Cs₃CeHo₂Te₆ [No. 12] was studied in r²SCAN+rVV10, where its CBM effective mass equals 4.30 mₑ.
PmTmCl3 [C2/m] was studied in r²SCAN+rVV10, where its CBM effective mass equals 1.70 mₑ.
Ba₂Ni₃O₈ [No. 12] was studied in r²SCAN+U, where its CBM effective mass equals 3.60 mₑ.
Al₂VO₄(OH)₃ [No. 12] was studied in r2SCAN, where its CBM effective mass equals 13.00 mₑ.
C₈H₅Br₃FNO [No. 2] was studied in r²SCAN+rVV10, where its CBM effective mass equals 4.90 mₑ.
Within LDA, C₁₂H₁₆HgN₂S₈ [No. 12] is found to have a CBM effective mass of 1.47 mₑ.
Within r²SCAN+rVV10, orthorhombic CsPbBr3 [Pnma] is found to have a CBM effective mass of 0.71 mₑ.
Within PBEsol, Zn3AsCl3 [Pm] is found to have a CBM effective mass of 0.22 mₑ.
Within r2SCAN, HgPdF₄ [No. 14] is found to have a CBM effective mass of 0.55 mₑ.
Within r2SCAN, Pb4P6N12S [I-43m] is found to have a CBM effective mass of 0.50 mₑ.
Within PBEsol, Cd₂MgS₂Te [No. 44] is found to have a CBM effective mass of 0.14 mₑ.
Cs₃US₄ [No. 65] was studied in r²SCAN+rVV10, where its CBM effective mass equals 13.00 mₑ.